First-principles data

SmMnO3 (Pnma) / r2SCAN (remark: 4f moments left out) / magnetic moment per atom 0.00 Bohr magnetons per atom
Ti2NbCu6Al3 (P4/mmm, #123), -1.5% biaxial strain in the (001) plane, other dimensions held / r2SCAN / magnetic moment per atom 0.15 Bohr magnetons per atom
Pt3CoCu6Al2 (Cm, #8) / HSE03 / magnetic moment per atom 0.17 Bohr magnetons per atom
Tc3Si (Immm, #71) / r2SCAN / magnetic moment per atom 0.00 Bohr magnetons per atom
CsRbMgCrH6 (P3m1, #156), spins alternating (10-11) planes / HSE06 / magnetic moment per atom 0.00 Bohr magnetons per atom
K2NbCl4F2 (C2/m, #12) / r2SCAN+rVV10 / magnetic moment per atom 0.00 Bohr magnetons per atom
SrRuTeO6 (P312), -2.4% uniaxial strain along [0001], other dimensions held / BEEF-vdW / magnetic moment per atom 0.22 Bohr magnetons per atom
FeC2N2Se2 (C2/m, #12) / OFR2 (remark: not the ground state) / magnetic moment per atom 0.57 Bohr magnetons per atom
Fe3TiO6 (C2/m, #12) / r2SCAN+U / magnetic moment per atom 0.00 Bohr magnetons per atom
Fe2Ru4GaAl (P4/mmm, #123) / r2SCAN / magnetic moment per atom 0.00 Bohr magnetons per atom
AgVICl6 (P1, #1) / r2SCAN+rVV10 / magnetic moment per atom 0.11 Bohr magnetons per atom
NiAu2ZrO4 (P4/mmm, #123) / r2SCAN+U / magnetic moment per atom 0.00 Bohr magnetons per atom
CaSn(CO3)2 (P2_1/c, #14) / r2SCAN / magnetic moment per atom 0.00 Bohr magnetons per atom
VSn2Pt2Se10 (P-3m1, #164) / TASK / magnetic moment per atom 0.08 Bohr magnetons per atom
alpha-Fe2O3, at 10 GPa / WC (remark: doubtful: the result may owe much to the strain of another method's geometry) / magnetic moment per atom 0.40 Bohr magnetons per atom [measured: Fe2O3 (α (hematite), R-3c) at ambient pressure: saturation moment per atom = 0.002 μB (in a saturating field, along perpendicular to [111], weak ferromagnetic moment of canted antiferromagnet)]
Cs4PbSnGe2 (I-4) / r2SCAN+rVV10 / magnetic moment per atom 0.00 Bohr magnetons per atom
MnRu4Ga3 (I4/mmm, #139) / r2SCAN / magnetic moment per atom 0.00 Bohr magnetons per atom
V7Al (R-3m, #166) / r2SCAN / magnetic moment per atom 0.08 Bohr magnetons per atom
Pb5SnO8 (P2_12_12, #18) / r2SCAN+rVV10 / magnetic moment per atom 0.00 Bohr magnetons per atom
Rb2Nb(IO3)6 (R-3) / r2SCAN / magnetic moment per atom 0.04 Bohr magnetons per atom
VMnGa2 (P4/mmm, #123) / r2SCAN / magnetic moment per atom 0.00 Bohr magnetons per atom
Cu3(SeO3)2Cl2 (C2/m, #12) / r2SCAN+rVV10 / magnetic moment per atom 0.00 Bohr magnetons per atom
In3AlO6 (R-3) / r2SCAN+rVV10 / magnetic moment per atom 0.00 Bohr magnetons per atom
Bi2TeO6 (P321) / r2SCAN / magnetic moment per atom 0.00 Bohr magnetons per atom
Mg3Be10N8 (P-3m1) / r2SCAN / magnetic moment per atom 0.00 Bohr magnetons per atom
CaInN (P63mc) / r2SCAN / magnetic moment per atom 0.00 Bohr magnetons per atom
Na2LiUS4 (P2/m) / r2SCAN / magnetic moment per atom 0.00 Bohr magnetons per atom
Fe5Ga (Cmmm), +1.6% biaxial strain in the (001) plane, other dimensions held / r2SCAN+rVV10 / magnetic moment per atom 2.22 Bohr magnetons per atom
Zr3Ni8Al (R3m, #160) / r2SCAN / magnetic moment per atom 0.04 Bohr magnetons per atom
MgHf2Co3 (P4/mmm, #123) / r2SCAN / magnetic moment per atom 0.00 Bohr magnetons per atom
Tb3FeB7 (Cmcm, #63) / r2SCAN (remark: 4f moments left out) / magnetic moment per atom 0.05 Bohr magnetons per atom
RuCrCoGa (F-43m, #216) / r2SCAN (remark: doubtful) / magnetic moment per atom 0.54 Bohr magnetons per atom